Calculated properties

r2SCAN+U gives orthorhombic InMoO₄ (indium molybdenum oxide) [Cmmm, No. 65] a frequency-pressure slope of the highest phonon mode of 5.5 cm-1/GPa, a Gruneisen parameter of the highest phonon mode of 1.42, a minimum mode Grüneisen parameter for frequencies at or above 50 cm-1 of -6.5 and a bulk modulus of elasticity of 205 GPa. r2SCAN+U predicts that rhombohedral CrVMo₂O₆ (chromium vanadium molybdenum oxide) [R3, No. 146] has a frequency-pressure slope of the highest phonon mode of 4.1 cm-1/GPa, a Gruneisen parameter of the highest phonon mode of 1.32, a minimum mode Grüneisen parameter for frequencies at or above 50 cm-1 of 0.2 and a bulk modulus of elasticity of 209 GPa. r2SCAN+rVV10 gives monoclinic NiPS₃ [C2/m, No. 12] a frequency-pressure slope of the highest phonon mode of 1.1 cm-1/GPa, a Gruneisen parameter of the highest phonon mode of 0.06, a minimum mode Grüneisen parameter for frequencies at or above 50 cm-1 of 0.02 and a bulk modulus of elasticity of 30 GPa. r2SCAN+U gives monoclinic LaMoO₄ (lanthanum molybdenum oxide) [C2/c, No. 15] a frequency-pressure slope of the highest phonon mode of 3.4 cm-1/GPa, a Gruneisen parameter of the highest phonon mode of 0.56, a minimum mode Grüneisen parameter for frequencies at or above 50 cm-1 of -0.07 and a bulk modulus of elasticity of 129 GPa. r2SCAN meta-GGA gives orthorhombic Nb₇B₄C₄ [Immm, No. 71] a frequency-pressure slope of the highest phonon mode of 4.5 cm-1/GPa, a Gruneisen parameter of the highest phonon mode of 1.78, a minimum mode Grüneisen parameter for frequencies at or above 50 cm-1 of 0.8 and a bulk modulus of elasticity of 292 GPa.